[r²SCAN] monoclinic K₂NaLaF₆ (P2₁/c, #14): energy above the hull (EAH) = 76 meV per atom, E_coh = 4.71 eV/atom, volumetric mass density = 3.34 g cm⁻³
[r2SCAN+rVV10] rhombohedral Rb₄Y₃PaS₈ (R3̄m, #166): energy above the hull (EAH) = 28 meV per atom, E_coh = 5.04 eV/atom, volumetric mass density = 4.20 g cm⁻³, spin-orbit-corrected formation energy per atom = -2.049 eV/atom
[r2SCAN+U] trigonal InPuVCl₆ (P3̄1c, #163): energy above the hull (EAH) = 39 meV per atom, volumetric mass density = 3.72 g cm⁻³
[r²SCAN] orthorhombic Y₃PdSn₂ (Pnma, #62): energy above the hull (EAH) = 0.0 meV per atom, E_coh = 4.75 eV/atom, volumetric mass density = 6.40 g cm⁻³, spin-orbit-corrected formation energy per atom = -0.920 eV/atom